Calculated properties

Crystal, Symmetry, System, Functional, Remark, Static permittivity
barium iron oxide Ba3Fe2O6, I4/mmm, -, r²SCAN+U and HSE06, -, 19.1
copper zinc hafnium sulfide Cu2ZnHfS4, I-42m, (001)-plane biaxial strain: +1.6%, r²SCAN, -, 10.2
zirconium selenide ZrSe2, P2_1/m, -, r²SCAN, -, 19.3
K3SbS3, R3m, -, r²SCAN, -, 8.1
MgV5O12, P1, -, r²SCAN+U and HSE06, -, 10.1
tin cadmium sulfide SnCdS2, C2, -, PBEsol, doubtful, 25.3
NaLi3Cl2I2, C2, -, PBEsol, -, 5.2
calcium lead oxide Ca2PbO4, Pbam, -, r²SCAN, -, 13.6
sodium aluminum selenide NaAlSe2, I-42d, -, PBEsol, -, 8.5
lithium magnesium aluminum fluoride LiMgAlF6, P321, -, r²SCAN, -, 5.6
half-Heusler TiPdGe, -, -, PBEsol, doubtful, 26.4
Ba3PCl3, Pm-3m, -, PBEsol, doubtful, 14.0
β-SnF2, -, -, r²SCAN, -, 13.5
Cs2NaC6N9, P63/m, -, r²SCAN, -, 5.1
magnesium cadmium beryllium telluride MgCd2BeTe4, Pm, -, r²SCAN, -, 9.3
Zn3CoAl8O16, P-4m2, -, r²SCAN+U and HSE06, -, 8.6
cesium uranium oxide Cs2U2O7, C2/m, (001)-plane biaxial strain: +0.75%, r²SCAN, -, 13.4
barium cobalt fluoride Ba2CoF6, I4/mmm, -, r²SCAN+U and HSE06, -, 13.9
cesium hafnium chloride Cs2HfCl6, Fm-3m, -, r²SCAN, -, 5.8
barium molybdenum oxide Ba2MoO5, P4mm, -, r²SCAN, -, 16.7
ilmenite-type TiSnO3, -, -, r²SCAN and r²SCAN+rVV10, -, 22.8
pyrochlore Lu2Ti2O7, Fd-3m, at p = 6 GPa, PBEsol, -, 288.0
LN-type ZnSnO3, -, -, r²SCAN, -, 15.8
calcium zirconium tungsten oxide Ca2ZrWO6, P2_1/c, -, r²SCAN+U and HSE06, -, 22.4